r2SCAN gives BaPtSeO6 (P312) a n(Ba 5p) per atom summed over filled states of 5.9, a DOS-weighted average of E − E$_{VBM}$ over occupied Ba 5p states of -10.91 eV, a n(Pt 5d) per atom summed over filled states of 7.6, a DOS-weighted average of E − E$_{VBM}$ over occupied Pt 5d states of -3.51 eV, a n(Se 4p) per atom summed over filled states of 1.5 and a DOS-weighted average of E − E$_{VBM}$ over occupied Se 4p states of -6.82 eV.

r2SCAN predicts that the (100) surface of Sr3Mg4In4 (Immm) (ending in Sr3Mg4In4 over Sr3Mg4In4) has a work function Φ of 3.49 eV.

r2SCAN gives Fe$_2$AgGe (#31) a density of 8.42 g/cm^3, an energy above the convex hull of competing phases of 297 meV atom⁻¹, an E$_{coh}$ of 3.77 eV per atom and a total DOS at the Fermi energy of 0.55 per eV per atom.

r2SCAN predicts that Mg$_8$B$_5$N$_{10}$I (#74) has a formation energy per atom of -1.12 eV per atom.

HSE06+SOC gives CB electrons in K$_3$Ta$_3$O$_6$(BO$_3$)$_2$ (#189) a S at carrier concentration 1e+18 cm⁻³ and T = 300 K of -434 μV K⁻¹, a S at carrier concentration 1e+19 cm⁻³ and T = 300 K of -242 μV K⁻¹, a S at carrier concentration 1e+20 cm⁻³ and T = 300 K of -92 μV K⁻¹ and a S at carrier concentration 1e+21 cm⁻³ and T = 300 K of -29 μV K⁻¹.

HSE06 predicts that ScCsSe$_2$O$_8$ (#164) (on the lattice of ScTlSe2O8) has a computed band gap E$_g$ of 5.87 eV.

r2SCAN predicts that Mg$_3$ZnIn (#12) has a stiffness coefficient c$_{11}$ of 76.9 GPa, a stiffness coefficient c$_{12}$ of 21.9 GPa, a stiffness coefficient c$_{13}$ of 41.7 GPa, a stiffness coefficient c$_{22}$ of 92.1 GPa, a stiffness coefficient c$_{23}$ of 35.2 GPa and a stiffness coefficient c$_{33}$ of 63.1 GPa.

r2SCAN with HSE06 band edges gives Li on Zn's site in Ca5ZnO6 (C2/m) (remark: further charges may be stable) an ε(0/-1) − E$_v$ of 0.84 eV and an E$_c$ − ε(0/-1) of 4.30 eV.

r2SCAN+SOC gives p-type transport in Pd$_5$GaP (#123) (remark: The undoped crystal's own electrons and holes change the coefficient by 10 μV/K or more up to 10²⁰ per cm³ at 300 K, up to 10²¹ at 600 K and up to 10²¹ at 900 K, and the second set's often at heavier doping and lower temperature too. Those values, of which some even have their sign reversed, hang on the overlap, and on giving electrons and holes the same relaxation time. r2SCAN can close a real gap) a (PF/τ)_max (300 K) of 4e-05 ×10¹⁰ W/(m K² s), a (PF/τ)_max (600 K) of 0.12 ×10¹⁰ W/(m K² s) and a (PF/τ)_max (900 K) of 0.69 ×10¹⁰ W/(m K² s).

r2SCAN predicts that Tb$_3$GaO$_6$ (#36) has a centre wavenumber of the strongest Raman band of 646 1/cm and a directionally averaged high-frequency permittivity of 3.90.

HSE06+SOC predicts that BaMg$_2$Pb$_2$ (#129) has a Seebeck coefficient S$_a$ of the undoped material at 600 K of -39 μV K⁻¹, a Seebeck coefficient S$_a$ of the undoped material at 900 K of -47 μV K⁻¹, an undoped c-axis Seebeck coefficient at 600 K of 62 μV K⁻¹ and an undoped c-axis Seebeck coefficient at 900 K of 80 μV K⁻¹.

PBEsol predicts that Ba$_2$NiZnAs$_2$ (#187) (remark: without LO-TO splitting) has a highest optical phonon frequency at Γ of 239 1/cm.

r2SCAN+rVV10 predicts that C$_{14}$H$_{14}$Cl$_2$N$_2$O$_4$ (#2) has an effective electron mass in the a direction of 12 m0 and a m$_e$* at 3° from b of 41 m0.

HSE06 gives an In atom occupying an Au lattice site (In$_{\mathrm{Au}}$) (5-fold site) in La$_2$Au$_3$AgSi$_4$ (#115) (1 in 12) a substitution energy E$_{sub}$ of 1.39 eV.

r2SCAN+rVV10 predicts that D022 vanadium trialuminide has a 589 nm reflectivity of 53.59 %, a real refractive index (589 nm) of 5.287, an optical constant k at λ = 589 nm of 2.457, a real refractive index (193 nm) of 1.102 and an optical constant k at λ = 193 nm of 3.290.

r2SCAN predicts that AgInGeO$_4$ (#82) has a computed band gap E$_g$ of 1.02 eV.

r2SCAN+U gives MgFeAlO$_4$ (#91) an E above hull of 26 meV atom⁻¹ and a density of 4.01 g/cm^3.

r2SCAN predicts that Ta$_4$VPd (#38) has a density of states N(E) averaged over approximately E$_F$ ± 0.2 eV of 0.834 states/eV per atom.

HSE06 gives Ag$_2$MgSiO$_4$ (#82) (at 4 GPa) an atomic volume of 12.6 Å3/atom.

r2SCAN+rVV10 predicts that RbBr4 (P1) has a formation energy per atom of -0.82 eV per atom.

r2SCAN+rVV10 predicts that TlNdP$_2$S$_7$ (#14) has a DOS-weighted average of E − E$_{VBM}$ over occupied S 3p states of -2.30 eV.

r2SCAN+rVV10 predicts that Y4OsBr4 (C2/c) (at 600 K) has a lattice contribution to the thermal conductivity parallel to a of 0.67 W/(m·K), a b-direction phonon thermal conductivity k$_{ph}$ of 0.67 W/(m·K) and a lattice thermal conductivity along the c axis of 1.4 W/(m·K).

HSE06 predicts that CaCu2InS4 (I-42m) has a density of states N(E) averaged over approximately E$_F$ ± 0.2 eV of 0.205 states/eV per atom, a Hill shear modulus of 24.60 GPa, a modulus of elasticity (Hill average) of 65.24 GPa, a c$_{11}$ of 131.4 GPa, a c$_{12}$ of 59.87 GPa and a c$_{13}$ of 33.13 GPa.

HSE06 predicts that Zn on Ga's site next to a vacancy of Ga in zinc-blende GaP (F-43m) (remark: Zn_Ga–v_Ga(-1) can rearrange into a lower defect; the host may rearrange around Zn_Ga–v_Ga(-1); Zn_Ga–v_Ga can rearrange into a lower defect; v_Ga can rearrange into a lower defect) has a pair binding energy for Zn$_{\mathrm{Ga}}$′ + Va$_{\mathrm{Ga}}^{×}$ → (Zn$_{\mathrm{Ga}}$-Va$_{\mathrm{Ga}}$)′ (positive = bound) of 0.22 eV.